DFT results

formula  symmetry  theory  energy separation between the two lowest conduction bands [eV]  hole effective mass mp* [m₀]  hole density-of-states effective mass [m₀]  valence-band effective DOS at 300 K [cm⁻³]
ZnHoAsO  P4/nmm  r2SCAN meta-GGA  0.00  0.39  2.8  1.2e+20